First-principles data

| compound | space group | theory | result |
|---|---|---|---|
| SnSi$_{4}$Ge$_{2}$C | Cm | PBEsol | volume of the conventional unit cell 303.7 Å³; number of atoms in the cell 16 |
| Pd9CdIn2 | P-3m1 | HSE06 | volume of the unit cell (Z = 1) 192.4 Å³; volume per atom 16.03 Å³ |